{"compound": "MgSbSe2Br", "space_group": "C2/m", "method": "r²SCAN+rVV10", "nearest-neighbour bond length d(Sb–Se) [Å]": 2.61, "nearest-neighbour bond length d(Mg–Se) [Å]": 2.65, "nearest-neighbour bond length d(Mg–Br) [Å]": 2.68}
{"compound": "AgBi6O4(AsO4)4", "space_group": "P-1", "method": "DFT-r2SCAN", "nearest-neighbour bond length d(As–O) [Å]": 1.68, "nearest-neighbour bond length d(Bi–O) [Å]": 2.07, "nearest-neighbour bond length d(Ag–O) [Å]": 2.18}
{"compound": "ScHfN2", "space_group": "P4/mmm", "method": "DFT-r2SCAN", "nearest-neighbour bond length d(Hf–N) [Å]": 2.25, "nearest-neighbour bond length d(Sc–N) [Å]": 2.25}
{"compound": "monoclinic ZnBeS2 (zinc beryllium sulfide)", "space_group": "No. 8", "method": "DFT-r2SCAN", "nearest-neighbour bond length d(Be–S) [Å]": 2.10, "nearest-neighbour bond length d(Zn–S) [Å]": 2.30}
{"compound": "cubic BaLaFe2O6 (barium lanthanum iron oxide)", "space_group": "No. 225", "method": "r²SCAN+U", "nearest-neighbour bond length d(Fe–O) [Å]": 1.97, "nearest-neighbour bond length d(Ba–O) [Å]": 2.78, "nearest-neighbour bond length d(La–O) [Å]": 2.78}
{"compound": "tetragonal Hf-Ru-Pd compound Hf3Ru2Pd", "space_group": "No. 123", "method": "DFT-r2SCAN", "nearest-neighbour bond length d(Hf–Ru) [Å]": 2.79, "nearest-neighbour bond length d(Hf–Pd) [Å]": 2.88}
{"compound": "cubic ordered Cs0.25Rb0.75I", "space_group": "No. 221", "method": "r²SCAN+rVV10", "nearest-neighbour bond length d(Cs–I) [Å]": 3.71, "nearest-neighbour bond length d(Rb–I) [Å]": 3.71}
{"compound": "monoclinic Ba-Bi compound BaBi2", "space_group": "No. 11", "method": "r²SCAN+rVV10", "minimum Bi–Bi interatomic distance [Å]": 3.08, "nearest-neighbour bond length d(Ba–Bi) [Å]": 3.60}